Within DFT (r2SCAN), La2Pt3GaGe4 (P-4m2) is found to have a field gradient's asymmetry (La) of 1, a quadrupole coupling size (La) of 20.7 MHz, a highest NQR line (La) of 3.96 MHz, a field gradient Vzz (Ga) of -7.65 ×10²¹ V/m² and a field gradient's asymmetry (Ga) of 0.00.

Within DFT (r2SCAN), monoclinic CoMo2Pt8 (C2/m) is found to have a field gradient's asymmetry (Mo) of 0.31, a field gradient Vzz (Co) of 5.34 ×10²¹ V/m² and a field gradient's asymmetry (Co) of 0.35.

Hf2PtAu6 (C2/m) was studied in DFT (r2SCAN), where its field gradient's asymmetry (Hf) equals 0.42.

Within r2SCAN+rVV10, trigonal I6LiRbTe (P312) is found to have a field gradient's asymmetry (Te) of 0.00, a field gradient Vzz (I) of 61.4 ×10²¹ V/m², a field gradient's asymmetry (I) of 0.15, a quadrupole coupling size (I) of 1022 MHz and a highest NQR line (I) of 305 MHz.